Calculated properties

Li2Ba2LaN3 in P3m1, trigonal by DFT (r2SCAN) → cell volume V (8 atoms) 165.8 Å³
BaAg2ZrO4 in C2/m by DFT-PBE → cell volume V 302.4 Å³, number of formula units Z 2, volume per atom 18.90 Å³
Ra2BiAcO6 in Fm-3m by r²SCAN+rVV10 → cell volume V (Z = 4) 728.4 Å³
In2Sb2TeS5 in Cm, monoclinic by r²SCAN+D3(BJ) → cell volume V 502.4 Å³, number of formula units Z 2